formula  symmetry  system  method  remark  result
AgCu2F5  P21/m, #11  -  r2SCAN+U  -  largest sphere-integrated spin magnetic moment 0.78 μ_B; energy change from the most favourable altermagnetic order to the most favourable competing order -0.3 meV per magnetic atom
Co(AsF3)2(AsF6)2  P21/c  -  r2SCAN+U+rVV10  -  elastic constant C46 -0.1 GPa
Ir6MgTi5  Immm, #71  -  r2SCAN meta-GGA  -  real dielectric function ε1(633 nm) 17; Im(ε) at 633 nm 31
Al3GaO6  R-3, #148  magnesium-on-gallium substitution, at the allowed chemical potentials that minimize its formation energy  r2SCAN with HSE06 band edges  further charges may be stable  E_form at the VBM (q = 0) 1.85 eV; E_form at the VBM (q = -1) 3.41 eV
4H-CSi  -  -  r2SCAN with HSE06 band edges  -  Fermi-level limit for hole doping measured upward from the top of the valence band -0.67 eV; n-type Fermi-level limit below the conduction band edge -1.26 eV
wolframite-type MgO4W  -  electron carriers  r2SCAN with spin–orbit coupling  -  thermoelectric power (TEP) at 300 K with doping of 1e+18 per cubic centimetre -640 μV K⁻¹; thermoelectric power (TEP) at 300 K with doping of 1e+19 per cubic centimetre -443 μV K⁻¹; thermoelectric power (TEP) at 300 K with doping of 1e+20 per cubic centimetre -254 μV K⁻¹; thermoelectric power (TEP) at 300 K with doping of 1e+21 per cubic centimetre -113 μV K⁻¹
As3Mn4P  Pmm2, #25  -  r2SCAN meta-GGA  -  elastic shear modulus 47.3 GPa; Young's modulus 116 GPa; Poisson's ratio (μ) 0.23; volumetric mass density 5.90 g cm⁻³; K 70.4 GPa; universal anisotropic index 0.31
Al5Ga3  Fmmm, #69  -  r2SCAN meta-GGA  -  density of electronic states at εF 0.39 per eV per atom